Crystal & Symmetry & Method & Result \\
\hline
cubic CsPbF$_3$ & - & DFT (r2SCAN) & Pb–F nearest-neighbor distance 2.42 Å; Cs–F nearest-neighbor distance 3.42 Å \\
FeV3S6 & R-3 & DFT (r2SCAN) & V–S nearest-neighbor distance 2.36 Å; Fe–S nearest-neighbor distance 2.43 Å \\
La$_2$CuAg & Pmn2$_1$ & DFT (r2SCAN) & Cu–Ag nearest-neighbor distance 2.82 Å; La–Ag nearest-neighbor distance 3.06 Å; La–Cu nearest-neighbor distance 3.06 Å \\
SrY$_2$AgAu$_2$In$_3$ & Amm2 & DFT (r2SCAN) & Ag–In nearest-neighbor distance 2.81 Å; Au–In nearest-neighbor distance 2.87 Å; Y–Au nearest-neighbor distance 3.06 Å; Sr–Au nearest-neighbor distance 3.19 Å \\
C$_{16}$H$_8$MnN$_{10}$O$_4$ & P2$_1$/c & r²SCAN+rVV10 & O–H nearest-neighbor distance 0.97 Å; C–N nearest-neighbor distance 1.15 Å; closest C–C contact distance 1.40 Å; Mn–O nearest-neighbor distance 2.13 Å \\
Cu$_2$MgSnTe$_4$ & I-42m & r²SCAN+rVV10 & Cu–Te nearest-neighbor distance 2.57 Å; Mg–Te nearest-neighbor distance 2.79 Å; Sn–Te nearest-neighbor distance 2.79 Å \\
Na3HoSi2O7 & P63/m & DFT (r2SCAN) & Si–O nearest-neighbor distance 1.62 Å; Ho–O nearest-neighbor distance 2.22 Å; Na–O nearest-neighbor distance 2.26 Å \\
LiErSe2 & R-3m & DFT (r2SCAN) & Er–Se nearest-neighbor distance 2.83 Å; Li–Se nearest-neighbor distance 2.83 Å \\
LiTlTcCl$_6$ & P-31c & r²SCAN+rVV10 & Tc–Cl nearest-neighbor distance 2.36 Å; Li–Cl nearest-neighbor distance 2.52 Å; Tl–Cl nearest-neighbor distance 3.12 Å \\
Fe$_2$CuGa & P4/mmm & DFT (r2SCAN) & Cu–Ga nearest-neighbor distance 2.51 Å; closest Fe–Fe contact distance 2.51 Å \\
C7H7KO6S & P-1 & r²SCAN+rVV10 & H–O nearest-neighbor distance 0.97 Å; H–C nearest-neighbor distance 1.08 Å; C–O nearest-neighbor distance 1.22 Å; closest C–C contact distance 1.39 Å; O–S nearest-neighbor distance 1.46 Å; K–O nearest-neighbor distance 2.66 Å \\
Pb$_2$YAlS$_5$ & Cmc2$_1$ & DFT (r2SCAN) & Al–S nearest-neighbor distance 2.21 Å; Y–S nearest-neighbor distance 2.68 Å; Pb–S nearest-neighbor distance 2.79 Å \\
Ac(OH)$_2$I & P2$_1$/m & r²SCAN+rVV10 & O–H nearest-neighbor distance 0.97 Å; Ac–O nearest-neighbor distance 2.53 Å; H–I nearest-neighbor distance 2.92 Å \\
C$_{13}$H$_{11}$BrO$_2$ & P2$_1$ & r²SCAN+rVV10 & C–H nearest-neighbor distance 1.08 Å; C–O nearest-neighbor distance 1.23 Å; closest C–C contact distance 1.35 Å; C–Br nearest-neighbor distance 1.90 Å \\
Ni$_3$Au$_2$Zn$_4$ & C2/m & DFT (r2SCAN) & closest Zn–Zn contact distance 2.45 Å; Ni–Zn nearest-neighbor distance 2.55 Å; Au–Zn nearest-neighbor distance 2.62 Å \\
HfZrRh2Sb2 & Pm & DFT (r2SCAN) & Rh–Sb nearest-neighbor distance 2.70 Å; Hf–Rh nearest-neighbor distance 2.71 Å; Zr–Rh nearest-neighbor distance 2.72 Å \\
BaNi$_2$Al$_9$ & P6/mmm & DFT (r2SCAN) & Ni–Al nearest-neighbor distance 2.28 Å; Ba–Al nearest-neighbor distance 3.54 Å \\
Cs2Sr(N3)4 & Cmcm & DFT (r2SCAN) & closest N–N contact distance 1.17 Å; Sr–N nearest-neighbor distance 2.66 Å; Cs–N nearest-neighbor distance 3.16 Å \\
C11H13NO3S & P-1 & r²SCAN+rVV10 & H–N nearest-neighbor distance 1.03 Å; C–H nearest-neighbor distance 1.08 Å; C–O nearest-neighbor distance 1.21 Å; closest C–C contact distance 1.39 Å; C–S nearest-neighbor distance 1.67 Å \\
MgHfIr$_4$Zn$_2$ & P4/mmm & DFT (r2SCAN) & Ir–Zn nearest-neighbor distance 2.65 Å; Mg–Ir nearest-neighbor distance 2.65 Å; Hf–Ir nearest-neighbor distance 2.70 Å \\
Y$_3$Zn$_4$Al$_2$ & C2/m & DFT (r2SCAN) & closest Zn–Zn contact distance 2.55 Å; Zn–Al nearest-neighbor distance 2.57 Å; Y–Zn nearest-neighbor distance 3.00 Å \\
Co$_3$Pt & I4/mmm & DFT (r2SCAN) & closest Co–Co contact distance 2.58 Å; Co–Pt nearest-neighbor distance 2.58 Å \\
Sr$_4$P & Pm-3m & r²SCAN+rVV10 & Sr–P nearest-neighbor distance 3.04 Å; closest Sr–Sr contact distance 4.30 Å \\
ZrIrGe$_2$ & Immm & DFT (r2SCAN) & closest Ge–Ge contact distance 2.36 Å; Ir–Ge nearest-neighbor distance 2.41 Å; Zr–Ge nearest-neighbor distance 2.87 Å \\